DFT results

Task: estimate the GGA-PBE result for wurtzite InSb (P6_3mc).
Answer: volume of the unit cell (4 atoms) 146.0 Å³ and volume per atom 36.50 Å³

Task: estimate the r²SCAN result for Sc4Si3 (I-43d).
Answer: cell volume (Z = 4) 548.8 Å³